crystal & symmetry & theory & remark & result \\
\hline
SrCaMoTe₄ & P1̄ & r2SCAN & - & unit-cell volume (28 atoms) 909.4 Å³ \\
Ga2AlSb3 & Imm2 & PET-OMAD-S (machine-learned potential) & - & unit-cell volume (12 atoms) 344.6 Å³; volume per atom 28.72 Å³ \\
rocksalt zirconium carbide & Fm3̄m & PET-OMat-S (machine-learned potential) & - & unit-cell volume (Z = 4) 104.5 Å³ \\
MnCo₂B & I4̄ & r2SCAN & - & unit-cell volume (Z = 8) 313.6 Å³ \\
K₃Ag(SO₄)₂ & P3̄m1 & r2SCAN & - & unit-cell volume 208.7 Å³; number of atoms in the cell 14; volume per atom 14.91 Å³ \\
Cs₂MgGe₃Se₈ & P2₁2₁2₁ & B3LYP & it relaxed far from the starting structure & unit-cell volume (Z = 4) 2122 Å³ \\
Rb2N2F & C2/m & r2SCAN & - & unit-cell volume 214.9 Å³; number of formula units Z 2 \\
Sr₂YS₃ & Fddd & r2SCAN+rVV10 & - & unit-cell volume (96 atoms) 2359 Å³; volume per atom 24.57 Å³ \\
ordered Zn₀.₅Hg₀.₅I₂ & P4̄m2 & PET-OMAD-S+D3(BJ) (machine-learned potential) & - & unit-cell volume 206.3 Å³; number of atoms in the cell 6 \\
K₃AgZn₂Se₄ & Cm & LDA & - & unit-cell volume (20 atoms) 508.1 Å³ \\
IrCuAl₂ & Cmme & HSE06 & - & unit-cell volume (Z = 4) 212.9 Å³ \\
LiSrTlCl₆ & P312 & r2SCAN+D4 & - & unit-cell volume (Z = 1) 239.3 Å³; volume per atom 26.59 Å³ \\
AgAlSiTe₄ & I4̄ & B1WC & - & unit-cell volume 412.3 Å³; number of formula units Z 2 \\
FeRhCo₂ & I4̄m2 & r2SCAN & - & unit-cell volume 97.11 Å³; number of formula units Z 2 \\
Sr2CdAs2 & Cmc21 & r2SCAN+rVV10 & - & unit-cell volume 570.4 Å³; number of formula units Z 4 \\
iridium diboride (IrB₂) & Pmmn & r2SCAN & - & unit-cell volume 57.12 Å³; number of formula units Z 2 \\